Computed values

crystal, space group, method, conventional cell volume [Å³], number of formula units Z
Ir3Al5, P63/mcm, r²SCAN, 237.8, 2